crystal  space group  case  theory  remark  result
triclinic GeAt4O12  P-1  native At interstitial (At_i), host decomposition products as atomic reservoirs  r2SCAN with HSE06 band edges  -  ΔEf(q = +5) with the Fermi energy at the VBM -6.24 eV; ΔEf(q = +4) with the Fermi energy at the VBM -5.08 eV; ΔEf(q = +2) with the Fermi energy at the VBM -1.21 eV; ΔEf(q = +1) with the Fermi energy at the VBM 0.63 eV
Ga2O3  Pbcn  F on O's site, site 4c at 0 0.95 0.25, in the growth that favours it most  r2SCAN with HSE06 band edges  -  ΔEf(q = +1) with the Fermi energy at the VBM -3.00 eV; ΔEf(q = 0) with the Fermi energy at the VBM 1.29 eV
orthorhombic BaMgO2 (barium magnesium oxide)  Cmcm  K substitutional on Ba (K_Ba), under the most favorable growth conditions for the defect  r2SCAN with HSE06 band edges  further charges may be stable  ΔEf(q = 0) with the Fermi energy at the VBM 0.92 eV; ΔEf(q = -1) with the Fermi energy at the VBM 1.73 eV
monoclinic ScAl7N8 (scandium aluminum nitride)  Cm  O substitutional on N (O_N), 2a site (0.76, 0, 0.65), most favorable growth conditions for the defect  r2SCAN with HSE06 band edges  further charges may be stable  ΔEf(q = +1) with the Fermi energy at the VBM -2.72 eV; ΔEf(q = -1) with the Fermi energy at the VBM 7.30 eV; ΔEf(q = -2) with the Fermi energy at the VBM 12.90 eV; ΔEf(q = -3) with the Fermi energy at the VBM 18.41 eV
CdZnTe2  R3m  Cd vacancy, in the growth that favours it most  r2SCAN+rVV10 with HSE06 band edges  further charges may be stable  ΔEf(q = +3) with the Fermi energy at the VBM 2.27 eV; ΔEf(q = +2) with the Fermi energy at the VBM 2.07 eV; ΔEf(q = +1) with the Fermi energy at the VBM 1.84 eV; ΔEf(q = 0) with the Fermi energy at the VBM 1.77 eV; ΔEf(q = -2) with the Fermi energy at the VBM 2.33 eV
antiperovskite Na3OCl  -  O vacancy (V_O), under the most favorable growth conditions for the defect  r2SCAN with HSE06 band edges  further charges may be stable  ΔEf(q = +2) with the Fermi energy at the VBM -3.28 eV; ΔEf(q = +1) with the Fermi energy at the VBM -1.44 eV; ΔEf(q = 0) with the Fermi energy at the VBM 1.34 eV
monoclinic MgGa4O7 (magnesium gallium oxide)  C2/c  Dy substitutional on Mg (Dy_Mg), under the most favorable growth conditions for the defect  r2SCAN with HSE06 band edges  -  ΔEf(q = +1) with the Fermi energy at the VBM -3.02 eV; ΔEf(q = 0) with the Fermi energy at the VBM 1.45 eV; ΔEf(q = -1) with the Fermi energy at the VBM 6.13 eV
monoclinic TiAs2O7  C2/c  Ho substitutional on Ti (Ho_Ti), under the most favorable growth conditions for the defect  r2SCAN with HSE06 band edges  further charges may be stable  ΔEf(q = 0) with the Fermi energy at the VBM 3.40 eV; ΔEf(q = -1) with the Fermi energy at the VBM 4.57 eV
monoclinic Sr2Zr3O8 (strontium zirconium oxide)  C2/m  La substitutional on Sr (La_Sr), under the most favorable growth conditions for the defect  r2SCAN with HSE06 band edges  further charges may be stable  ΔEf(q = +1) with the Fermi energy at the VBM -4.65 eV; ΔEf(q = 0) with the Fermi energy at the VBM 0.21 eV
galena (PbS)  Fm-3m  interstitial Ru, in the growth that favours it most  r2SCAN+rVV10 with HSE06 band edges  further charges may be stable  ΔEf(q = +4) with the Fermi energy at the VBM 2.35 eV; ΔEf(q = +3) with the Fermi energy at the VBM 2.14 eV; ΔEf(q = +2) with the Fermi energy at the VBM 2.38 eV; ΔEf(q = +1) with the Fermi energy at the VBM 2.83 eV
3R β-CuSCN  R3m  As substitutional on S (As_S), host decomposition products as atomic reservoirs  r2SCAN with HSE06 band edges  -  ΔEf(q = 0) with the Fermi energy at the VBM 1.33 eV; ΔEf(q = -1) with the Fermi energy at the VBM 2.58 eV
monoclinic PdSO4  C2/c  F substitutional on O (F_O), Wyckoff site 8f, x = 0.01, y = 0.22, z = 0.09, optimal growth conditions for forming this defect  r2SCAN with HSE06 band edges  further charges may be stable  ΔEf(q = +1) with the Fermi energy at the VBM 0.05 eV
high-BaSi2O5  -  N substitutional on O (N_O), Wyckoff site 8f, x = 0.24, y = 0.44, z = 0.78, optimal growth conditions for forming this defect  r2SCAN with HSE06 band edges  -  ΔEf(q = +1) with the Fermi energy at the VBM 1.73 eV; ΔEf(q = 0) with the Fermi energy at the VBM 2.60 eV; ΔEf(q = -1) with the Fermi energy at the VBM 5.24 eV
h-BN  P6_3/mmc  N-on-B antisite defect (N_B), under the most favorable growth conditions for the defect  r2SCAN+rVV10 with HSE06 band edges  further charges may be stable  ΔEf(q = +2) with the Fermi energy at the VBM 3.94 eV; ΔEf(q = +1) with the Fermi energy at the VBM 4.17 eV; ΔEf(q = 0) with the Fermi energy at the VBM 6.06 eV
LiNbO2  R3m  Cl on O's site, site 3a at 0 0 0.42, in the growth that favours it most  r2SCAN with HSE06 band edges  further charges may be stable  ΔEf(q = +1) with the Fermi energy at the VBM 2.08 eV; ΔEf(q = 0) with the Fermi energy at the VBM 3.60 eV
hexagonal La3CuSiS7  P6_3  Si-on-Cu antisite defect (Si_Cu), under the most favorable growth conditions for the defect  r2SCAN with HSE06 band edges  further charges may be stable  ΔEf(q = +3) with the Fermi energy at the VBM -2.76 eV; ΔEf(q = +2) with the Fermi energy at the VBM -1.80 eV; ΔEf(q = +1) with the Fermi energy at the VBM -0.20 eV; ΔEf(q = -1) with the Fermi energy at the VBM 4.70 eV